Computed values

We ran PBEsol on Ni3Pt3Co4 (P3m1) and found that its volume of the conventional unit cell (10 atoms) is 121.8 Å³ and its volume per atom is 12.18 Å³.
We ran optB86b-vdW on TlAuCl4 (thallium tetrachloroaurate) (C2/c) and found that its volume of the conventional unit cell (24 atoms) is 660.5 Å³ and its volume per atom is 27.52 Å³.
We ran PBE+D3 on antifluorite disodium selenide and found that its volume of the conventional unit cell is 301.7 Å³ and its number of atoms in the cell is 12.
When KTlO (C2/m) is calculated with MACE-MPA-0 (machine-learned potential), the volume of the conventional unit cell (Z = 4) is 292.4 Å³.
We ran r²SCAN on NaCl-type cuprous bromide and found that its volume of the conventional unit cell is 153.4 Å³, its number of formula units Z is 4 and its volume per atom is 19.17 Å³.
We ran r²SCAN on PdSr2O3 (Immm) and found that its volume of the conventional unit cell is 181.8 Å³ and its number of formula units Z is 2.
We ran SCAN on L21 InAg2Sc and found that its volume of the conventional unit cell is 302.7 Å³ and its number of atoms in the cell is 16.
When YBO2Se (Cmc2_1) is calculated with HSE06, the volume of the conventional unit cell is 389.5 Å³ and the number of formula units Z is 4.
When SnAlCo2 (I4/mmm) is calculated with PET-OMat-S (machine-learned potential), the volume of the conventional unit cell is 437.1 Å³ and the number of atoms in the cell is 32.
When VCuAg2Te4 (P-42m) is calculated with r²SCAN+rVV10, the volume of the conventional unit cell is 232.8 Å³, the number of atoms in the cell is 8 and the volume per atom is 29.10 Å³.
We ran r²SCAN+rVV10 on Ba6AsS2Cl3 (C2/m) and found that its volume of the conventional unit cell is 789.4 Å³ and its number of atoms in the cell is 24.
When anduoite (ruthenium diarsenide) is calculated with B3LYP, the volume of the conventional unit cell (Z = 2) is 104.8 Å³.
We ran HSE06 on Al2ZnCa (R-3m) and found that its volume of the conventional unit cell (hexagonal axes, 12 atoms) is 268.7 Å³ and its volume per atom is 22.39 Å³.
We ran PET-MAD-S 1.6 (machine-learned potential) on NbTaHf2C4 (Cmmm) and found that its volume of the conventional unit cell is 187.5 Å³, its number of atoms in the cell is 16 and its volume per atom is 11.72 Å³.
We ran r²SCAN on NaTiFeBiO6 (R3) and found that its volume of the conventional unit cell (hexagonal axes, 30 atoms) is 342.1 Å³.
When IrTa (Pmma) is calculated with r²SCAN, the volume of the conventional unit cell (Z = 6) is 190.2 Å³.
When KBCl4 (Cc) is calculated with PBE, the volume of the conventional unit cell (Z = 4) is 708.0 Å³.
We ran r²SCAN on Zn5Y2Si (Cmcm) and found that its volume of the conventional unit cell (Z = 4) is 577.6 Å³ and its volume per atom is 18.05 Å³.
When In2RbCsBr6 (Cm) is calculated with PET-OMAD-S+D3(BJ) (machine-learned potential), the volume of the conventional unit cell is 737.9 Å³ and the number of formula units Z is 2.
When delafossite silver aluminum oxide (R-3m) is calculated with PBE, the volume of the conventional unit cell (hexagonal axes, 12 atoms) is 137.0 Å³.
When PtCu2Al (P2/m) is calculated with PBEsol, the volume of the conventional unit cell (4 atoms) is 52.15 Å³ and the volume per atom is 13.04 Å³.
When Al2MoW (Pmmm) is calculated with PBEsol, the volume of the conventional unit cell is 60.33 Å³, the number of formula units Z is 1 and the volume per atom is 15.08 Å³.
When TiAuIn2 (P4/mmm) is calculated with PET-MAD-S 1.6 (machine-learned potential), the volume of the conventional unit cell is 76.63 Å³, the number of formula units Z is 1 and the volume per atom is 19.16 Å³.
We ran optPBE-vdW on Pd7CuAu (Cm) and found that its volume of the conventional unit cell (Z = 2) is 278.2 Å³.
We ran PET-MAD-S 1.6+D3(BJ) (machine-learned potential) on IF (iodine(I) fluoride) (Cmcm) (remark: doubtful: it relaxed to a cell whose proportions differ from the given one's by over 8%) and found that its volume of the conventional unit cell is 214.2 Å³ and its number of atoms in the cell is 8.
We ran r²SCAN+rVV10 on Al3IrMg2 (P6_3/mmc) and found that its volume of the conventional unit cell is 198.0 Å³ and its number of formula units Z is 2.
We ran PBE on Ga3CoZr5 (P6_3/mcm) and found that its volume of the conventional unit cell (Z = 2) is 344.7 Å³ and its volume per atom is 19.15 Å³.
We ran GFN1-xTB (tight binding) on Mo2Nb2S7Se (P3m1) (remark: doubtful: it relaxed to a cell whose proportions differ from the given one's by over 8%) and found that its volume of the conventional unit cell (12 atoms) is 205.9 Å³ and its volume per atom is 17.16 Å³.
When CdHf2N (P6_3/mmc) is calculated with r²SCAN, the volume of the conventional unit cell (8 atoms) is 133.8 Å³ and the volume per atom is 16.73 Å³.
We ran r²SCAN on hexagonal WC (P-6m2) and found that its volume of the conventional unit cell (Z = 1) is 20.84 Å³.
We ran r²SCAN on ZnOsSc (Cmcm) and found that its volume of the conventional unit cell (24 atoms) is 389.5 Å³ and its volume per atom is 16.23 Å³.
We ran PET-OMat-S (machine-learned potential) on Sr2TiCrO6 (P4/mmm) and found that its volume of the conventional unit cell (10 atoms) is 119.7 Å³.